Computed values

[Boltzmann equation in PET-MAD, on a structure that the potential relaxed and DFT didn't, with Al's mass set to 121.8] AlCa₂SbO₆ (R3, #146), temperature: 300, mass of: Al, mass: 121.8: MLIP-BTE ⟨κ_l⟩ at room temperature with one element assigned a different mass = 7.89 W m-1 K-1, κ_L along the highest-κ_L direction with one element's mass modified (BTE, MLIP, 300 K) = 8.66 W m-1 K-1, lattice thermal conductivity along the least conductive direction at room temperature (BTE, machine-learned potential, atomic mass of one element changed) = 6.35 W m-1 K-1, lattice thermal conductivity anisotropy ratio κ_max/κ_min at room temperature (BTE, machine-learned potential, one element's mass changed) = 1.36, isotopically pure κ_lat at room temperature (orientational average, phonon BTE, machine-learned force field, mass substitution on one element) = 7.91 W m-1 K-1, mean relative phonon linewidth at room temperature (BTE, machine-learning potential, one element's mass changed) = 2.07 %